Calculated properties

| formula | symmetry | theory | remark | ΔH$_{mix}$ relative to CaZn$_2$GaAl (Imm2) and CaCd$_2$GaAl (Imm2) [meV/atom] |
|---|---|---|---|---|
| AlGaCdZnCa | C2 | r²SCAN+D3(BJ)-ATM | doubtful: it includes the strain energy of another functional's geometry | 17.26 |